{"formula": "LiFeHfZrO6", "sg": "R3", "xc": "DFT (r2SCAN)", "unit cell volume (hexagonal axes) [Å³]": 343.1, "number of formula units Z": 3}
{"formula": "RbCsAg3AuP2", "sg": "Cm", "xc": "DFT (r2SCAN)", "unit cell volume [Å³]": 516.3, "number of atoms in the cell": 16}
{"formula": "AgAuZnSiS4", "sg": "I-4", "xc": "DFT (PBEsol)", "unit cell volume (Z = 2) [Å³]": 321.0, "volume per atom [Å³]": 20.06}
{"formula": "Ga2SiO5", "sg": "P-1", "xc": "DFT (r2SCAN)", "unit cell volume (Z = 4) [Å³]": 321.0}
{"formula": "CsAgGe2Cl6", "sg": "Pa-3", "xc": "DFT (r2SCAN)", "unit cell volume [Å³]": 1222, "number of atoms in the cell": 40}
{"formula": "SrMoNO2", "sg": "P4/mmm", "xc": "DFT (PBEsol)", "unit cell volume (Z = 1) [Å³]": 61.60}
{"formula": "InAl3NAs3", "sg": "P3m1", "xc": "DFT (r2SCAN)", "unit cell volume (8 atoms) [Å³]": 166.9}
{"formula": "Rb2PuI2Cl4", "sg": "C2/m", "xc": "r2SCAN+rVV10", "unit cell volume (18 atoms) [Å³]": 636.5}
{"formula": "AlBNAs", "sg": "R3m", "xc": "PET-OMAD-S (machine-learned potential)", "unit cell volume (hexagonal axes, Z = 3) [Å³]": 148.3}
{"formula": "scheelite-type BaMoO4", "sg": "I41/a", "xc": "PET-MAD-S 1.6 (machine-learned potential)", "unit cell volume [Å³]": 402.2, "number of atoms in the cell": 24}
{"formula": "HfTiS4", "sg": "Imma", "xc": "DFT (LDA)", "unit cell volume (24 atoms) [Å³]": 471.1}
{"formula": "Pt3TeS5", "sg": "Cm", "xc": "vdW-DF-C09", "unit cell volume [Å³]": 343.2, "number of formula units Z": 2}